DFT results

compound, symmetry, method, remark, result
monoclinic Ba2CdPuO6, "P2_1/c, No. 14", r²SCAN+U, -, E_above_hull 0.0 meV/atom; density 7.63 g/cm^3
monoclinic MgV4Sb2(PO4)6, "C2, No. 5", r²SCAN+U shifted to the HSE06 gap, -, calculated excess of the optical onset over the energy gap 0.01 eV; threshold energy for direct absorption of 10 per micrometer 1.34 eV; optical absorption coefficient for vertical transitions at a wavelength of 589 nm 2.5 per μm; theoretical maximum power conversion efficiency of a 0.5 μm thick solar cell from direct absorption 17.4 %
tetragonal Sc2Mg2Ti, "I4/mmm, No. 139", r2SCAN meta-GGA, -, maximum on-site magnetic moment 1.10 μB; μ0M 0.00 T; magnitude of the spin polarization at the Fermi level 0.00 %; energy gain of the FM state over the most stable alternative spin configuration -107 meV per magnetic atom
platinum ditelluride (0001) contact on tungsten diselenide (0001), -, r²SCAN+rVV10 with HSE06 band edges, this method failed a lab check: a barrier's change between two metals on one substrate, Schottky barrier Φn 0.741 eV; Schottky barrier Φp 0.675 eV
Li4V2OF7, Cm, r²SCAN+U shifted to the HSE06 gap, -, calculated excess of the optical onset over the energy gap 0.03 eV; threshold energy for direct absorption of 10 per micrometer 1.36 eV; optical absorption coefficient for vertical transitions at a wavelength of 589 nm 0.00 per μm
Ca9In4N, I4/m, r2SCAN meta-GGA, -, average Bader volume per Ca atom 17.3 Å^3; average Bader volume per In atom 59.8 Å^3; average Bader volume per N atom 20.7 Å^3
tetragonal PuCdSb2, "P4/nmm, No. 129", r²SCAN+rVV10, -, ρλ product along the least favorable axis 361 ×10⁻¹⁶ Ω m²
orthorhombic CaMg14NiO16, "Pmmm, No. 47", r²SCAN+U shifted to the HSE06 gap, -, index of refraction for a-polarized light (589 nm) 1.75; index of refraction for b-polarized light (589 nm) 1.73; refractive index for 589 nm light polarised parallel to the c-axis 1.73